Simulation summary

formula, space group, case, method, remark, result
Nb2WSe6, C2/m, -, r2SCAN+rVV10, -, unscreened plasma energy of free electrons 1.69 eV; least unscreened plasma energy over polarisations 0.93 eV; lowest plasmon 21.05 eV; sunlight absorbed by an opaque piece 61 %; daylight through a 10 nm film 34 %; width of hyperbolic range 0.00 eV
P-42m AgIn5Se8(001) on C2/m Ga2O3(100), -, -, r2SCAN+rVV10 with HSE06 band edges, -, valence offset (film less substrate) 1.98 eV; conduction offset (film less substrate) -1.01 eV
intermetallic MoCoNi₃, Cm, -, r²SCAN, -, mean Bader basin volume (Mo) 13.0 Å³; mean Bader basin volume (Co) 10.9 Å³; mean Bader basin volume (Ni) 11.1 Å³
Cs2MgH4, I4/mmm, +0.8% uniaxial strain along [100], SevenNet-l3i5+D3(BJ) (machine-learned potential), without LO-TO splitting, highest zone-center phonon 1039 cm⁻¹
intermetallic SrCo₃Ga₂, P6/mmm, -, r²SCAN, -, field gradient Vzz (Sr) 1.67 ×10²¹ V/m²; field gradient's asymmetry (Sr) 0.00; quadrupole coupling size (Sr) 12.3 MHz; highest NQR line (Sr) 2.05 MHz; field gradient Vzz (Co) 3.87 ×10²¹ V/m²; field gradient's asymmetry (Co) 0.39
Li4GaIrO6, C2, -, r²SCAN, -, field gradient Vzz (Ga) -2.04 ×10²¹ V/m²; field gradient's asymmetry (Ga) 0.49; quadrupole coupling size (Ga) 8.45 MHz; highest NQR line (Ga) 4.39 MHz
rock-salt calcia, Fm3̄m, V(O), r2SCAN with HSE06 band edges, further charges may be stable, zero phonon line (electron capture at charge +2) 3.19 eV; mean phonon energy (electron capture at charge +2) 54 meV; emission peak if radiative (electron capture at charge +2) 2.41 eV
intermetallic Mg₂Rh₃Sn₂, R3m, -, r²SCAN, -, unscreened plasma energy of free electrons 4.86 eV; least unscreened plasma energy over polarisations 3.95 eV; lowest plasmon 15.59 eV; plasmonic quality −ε1/ε2 at 633 nm 0.45; sunlight absorbed by an opaque piece 41 %; daylight through a 10 nm film 35 %
Fm-3m ThN(100) on I4/mcm Ba3TiS5(001), -, -, r2SCAN+rVV10, -, shortest distance across 2.90 Å; interface dipole -1.21 eV
intermetallic Ni₃Sn, Pm3̄m, on the lattice of Ni3Ga, r²SCAN, -, lowest optical phonon at the zone centre (negative if imaginary) 189.8 cm⁻¹
KH2At, P21/m, -, r2SCAN+rVV10, -, energy above hull 39 meV/atom; density 3.49 g/cm³; formation energy with spin-orbit coupling -0.650 eV/atom
barium copper fluoride (Ba₂CuF₆), Cmce, "neutral V(F) (12-fold site), 36-atom cell, from the pure elements", r2SCAN+D3(BJ)-ATM, doubtful: it includes the strain energy of another functional's geometry, formation energy 4.31 eV
ordered In₀.₂₅Al₀.₇₅Sb, Pmm2, +0.8% uniaxial strain along [100], r²SCAN, -, lattice constant a 4.468 Å; lattice constant b 8.868 Å; lattice constant c 6.237 Å; density 4.589 g/cm³; mean distance to the nearest neighbour 2.692 Å; shortest distance from Al to its first shell of neighbours 2.667 Å
"amorphous Si-La-O-N (cation ratio Si:La = 65:35, N/(N+O) = 0.65)", -, -, r2SCAN+rVV10, a learned potential made the glass; this method failed its lab check; its conductivities tend to be low, Allen-Feldman thermal conductivity at 300 K 0.720 W/(m K); thermal diffusivity at 300 K 0.367 mm²/s
potassium rubidium scandium telluride (KRb₂Sc₃Te₆), Cm, -, HSE06, -, theoretical band gap 1.70 eV
gold aluminum fluoride (AuAlF₈), Pccn, -, HSE06, -, theoretical least direct gap 3.72 eV
Ga3SiCN3, P3m1, -, an optimally tuned hybrid (PBE-based), -, tuned share of exact exchange at short range 24.2 %; spread of the Wannier function that it's tuned on 2.26 Å²
magnesium zirconium niobium nitride (Mg₂ZrNbN₄), P2/m, -, r²SCAN, -, wavelength (dip in reflectance) 720 nm; reflectance (dip in reflectance) 8 %
Sb2O2BrCl, P4mm, -, r2SCAN+rVV10, -, electron mass (in the ab plane) 0.28 m_e; electron mass (along c) 0.99 m_e
AcInOTe₂, P4/nmm, -, HSE06, -, formation energy -1.72 eV per atom
CsC₂O₂, C2/m, +1.2% uniaxial strain along [010], MS1, doubtful: it relaxed to a cell whose proportions differ from the given one's by over 8%, "energy relative to the unstrained cell 0.086 meV/atom; uniaxial stress, positive in tension 0.267 GPa"
ScTi₄C₄O, I4/mmm, spin-orbit: if heavy, r²SCAN, -, "resistivity at 300 K of a square wire 8 nm wide in r2SCAN, with any correction for spin-orbit coupling 29.4 μΩ cm"
intermetallic La₄AuIn₁₂, Im3̄m, -, r²SCAN, -, mean Bader basin volume (La) 24.6 Å³; mean Bader basin volume (Au) 27.3 Å³; mean Bader basin volume (In) 26.9 Å³
Ac₂MoSbO₈, P1̄, -, HSE06, -, theoretical band gap 2.65 eV